First-principles data

B2 NiSi (Pm-3m) by vdW-DF2 -> conventional cell volume 24.86 Å³, number of atoms in the cell 2
Fe4TiGeO8 (I-4m2) by PBE+U -> conventional cell volume 316.1 Å³, number of formula units Z 2
AlCuF4 (I-4) by HSE06 (remark: doubtful: it relaxed to a cell whose proportions differ from the given one's by over 8%) -> conventional cell volume 292.0 Å³, number of formula units Z 2, volume per atom 24.33 Å³
Nb2Pt3 (I4/mmm) by r2SCAN -> conventional cell volume (10 atoms) 160.1 Å³
MoVP2Cl2 (P-6m2) by rev-vdW-DF2 -> conventional cell volume (Z = 1) 100.9 Å³, volume per atom 16.82 Å³
As3BiGaIn3 (Cm) by PET-MAD-S 1.6+D3(BJ) (machine-learned potential) -> conventional cell volume 460.5 Å³, number of atoms in the cell 16
Al10Ge8Tc9 (I4mm) by r2SCAN -> conventional cell volume 762.5 Å³, number of atoms in the cell 54
C2MoTi2 (C2/m) by r2SCAN -> conventional cell volume 236.6 Å³, number of formula units Z 4
VCr4ReAs2 (P-4m2) by PBE -> conventional cell volume 101.6 Å³, number of formula units Z 1
N5NbTi4 (R-3m) by PBEsol -> conventional cell volume (hexagonal axes, Z = 3) 286.4 Å³
Au2MnSe4Si (I-42m) by MACE-MPA-0 (machine-learned potential) -> conventional cell volume (Z = 2) 397.3 Å³
BH4Na3 (I-4m2) by r2SCAN -> conventional cell volume (16 atoms) 277.4 Å³, volume per atom 17.34 Å³
Ra2ScAmO6 (Fm-3m) by r2SCAN -> conventional cell volume (40 atoms) 622.8 Å³
CdCl4Fe (I-4) by r²SCAN+U+rVV10 -> conventional cell volume (12 atoms) 321.8 Å³
Be5CaN4 (I-4) by r2SCAN -> conventional cell volume 153.4 Å³, number of atoms in the cell 20, volume per atom 7.670 Å³
CoFe4Ni6Pt (P1) by EAM (force field) -> conventional cell volume 134.7 Å³, number of formula units Z 1
Mn2Si2Yb (I4/mmm) by r2SCAN -> conventional cell volume 167.1 Å³, number of formula units Z 2
Zn5S2Se3 (R3m) by r2SCAN -> conventional cell volume (hexagonal axes, 30 atoms) 643.2 Å³
Y2MnFe2Si5 (P4/mnc) by PBEsol -> conventional cell volume (40 atoms) 576.4 Å³
Ag3Au2Zn8 (R-3m) by r2SCAN -> conventional cell volume (hexagonal axes) 624.0 Å³, number of atoms in the cell 39, volume per atom 16.00 Å³
Ti2ZnN (P63/mmc) by r2SCAN -> conventional cell volume (8 atoms) 104.8 Å³
HfMo3N4 (P-3m1) by PET-OMAD-S (machine-learned potential) -> conventional cell volume (Z = 1) 81.72 Å³
GaMn3Ti2 (P63/mmc) by PBEsol -> conventional cell volume (12 atoms) 152.9 Å³
Ac4S3SeTe2 (Cm) by r2SCAN -> conventional cell volume 684.9 Å³, number of formula units Z 2